DFT results

| Compound | Symmetry | Theory | Result |
|---|---|---|---|
| C12H13O9Rb | P-1 | r²SCAN+rVV10 | layer thickness between outermost nuclei 11.94 Å; layer spacing in the crystal 7.83 Å; shortest contact between layers 1.54 Å |
| NbTeSe | P3m1 | r²SCAN+rVV10 | layer thickness between outermost nuclei 3.46 Å; layer strain when freed 0.0 %; layer spacing in the crystal 6.58 Å; shortest contact between layers 3.75 Å |
| Ba2Ni2In | R-3m | r²SCAN+rVV10 | layer thickness between outermost nuclei 4.94 Å; layer strain when freed 0.7 %; layer spacing in the crystal 9.25 Å; shortest contact between layers 4.13 Å |
| ScAlSe3 | Ama2 | r²SCAN+rVV10 | layer thickness between outermost nuclei 7.58 Å; layer spacing in the crystal 10.72 Å; shortest contact between layers 3.74 Å |
| CuC4NH3I | P-1 | r²SCAN+rVV10 | layer thickness between outermost nuclei 5.52 Å; layer spacing in the crystal 6.71 Å; shortest contact between layers 2.81 Å |
| CrSeS | P63mc | r²SCAN+rVV10 | layer thickness between outermost nuclei 3.03 Å; layer strain when freed -0.2 %; layer spacing in the crystal 6.24 Å; shortest contact between layers 3.71 Å |
| RuBrCl5 | C2/c | r²SCAN+rVV10 | layer thickness between outermost nuclei 4.07 Å; layer spacing in the crystal 5.30 Å; shortest contact between layers 3.27 Å |
| C8H7BaNO5 | P-1 | r²SCAN+rVV10 | layer thickness between outermost nuclei 6.99 Å; layer spacing in the crystal 6.85 Å; shortest contact between layers 2.03 Å |
| ordered SnSe0.5S1.5 | Pm | r²SCAN+rVV10 | layer thickness between outermost nuclei 3.07 Å; layer strain when freed -0.2 %; layer spacing in the crystal 6.05 Å; shortest contact between layers 3.67 Å |
| ZrGeSe3S | Cmc21 | r²SCAN+rVV10 | layer thickness between outermost nuclei 6.98 Å; layer spacing in the crystal 7.45 Å; shortest contact between layers 3.73 Å |
| AlHBr4 | C2/c | r²SCAN+rVV10 | layer thickness between outermost nuclei 5.44 Å; layer spacing in the crystal 8.90 Å; shortest contact between layers 3.77 Å |
| Sc4C2F3 | P-3m1 | r²SCAN+rVV10 | layer thickness between outermost nuclei 10.24 Å; layer strain when freed 0.0 %; layer spacing in the crystal 12.46 Å; shortest contact between layers 2.92 Å |